Computed values

compound, symmetry, method, result
GaAlP2, Pmc21, DFT-r2SCAN, unit cell volume 163.2 Å³; number of formula units Z 2
RaPbO3, I4/mcm, DFT-r2SCAN, cell volume (20 atoms) 327.2 Å³
ZrNi5P, "P4/mmm, tetragonal", DFT-r2SCAN, volume of the unit cell 86.73 Å³; number of formula units Z 1
Cd2SnGeP4, "I-4, tetragonal", DFT-HSE06, volume of the unit cell 383.4 Å³; number of formula units Z 2
Ti3Cu2Al, "P4/mmm, tetragonal", DFT-r2SCAN, unit cell volume (6 atoms) 88.29 Å³; volume per atom 14.72 Å³
IrPt2Ge4, "C2/m, monoclinic", DFT-r2SCAN, volume of the conventional unit cell 237.6 Å³; number of atoms in the cell 14
NbSb, P63/mmc, DFT-r2SCAN, unit cell volume (Z = 2) 84.68 Å³
L12 Ni3Fe, "Pm-3m, cubic", DFT (LDA), unit cell volume 41.02 Å³; number of formula units Z 1; volume per atom 10.26 Å³
Nd2BiN, "P4/nmm, tetragonal", r2SCAN+rVV10, cell volume V 207.0 Å³; number of formula units Z 2
KBiHf2O6, Pmm2, MACE-MPA-0 (machine-learned potential), cell volume V (Z = 1) 145.1 Å³; volume per atom 14.51 Å³
BaCr2OS2, "P4/mmm, tetragonal", DFT-r2SCAN, unit cell volume (Z = 1) 109.7 Å³
BiAsTe3, "P21/m, monoclinic", BLYP+D3, cell volume 352.0 Å³; number of formula units Z 2
RbRhTe2, "R-3m, rhombohedral", DFT-PBEsol, "unit cell volume (hexagonal axes, Z = 3) 342.3 Å³"
α-LiAlO2, R-3m, PET-OMat-S (machine-learned potential), "cell volume V (hexagonal axes, 12 atoms) 99.06 Å³; volume per atom 8.255 Å³"
AuCdSi, "Fmmm, orthorhombic", DFT-PBEsol, unit cell volume 441.4 Å³; number of atoms in the cell 24
BiSb3S3Te3, "Cm, monoclinic", DFT (LDA), unit-cell volume (Z = 2) 544.3 Å³